Simulation summary

formula; space group; method; result
CaHf2Ir2 intermetallic; Fmmm; LDA; "cell volume 416.6 Å³; number of formula units Z 4; volume per atom 20.83 Å³"
Be2Ge2P3Sb; C2; PET-MAD-S 1.6 (machine-learned potential); "cell volume (16 atoms) 308.6 Å³; volume per atom 19.29 Å³"
LuGaAl2O6; P4/mmm; TM; "cell volume (Z = 1) 97.23 Å³; volume per atom 9.723 Å³"
FeN2; Pa-3; r2SCAN; cell volume (Z = 4) 97.32 Å³
yttrium scandium gallium oxide Y2Sc2Ga2O; I4/mmm; HSE06; "cell volume 285.2 Å³; number of atoms in the cell 14"
AuBe5-type Cu5Lu; -; PBEsol; cell volume (Z = 4) 324.0 Å³
ideal β-cristobalite GeO2; Fd-3m; LDA; "cell volume 491.7 Å³; number of atoms in the cell 24; volume per atom 20.49 Å³"
zeta′-SnAu5; -; PBE; "cell volume (hexagonal axes) 340.1 Å³; number of atoms in the cell 18"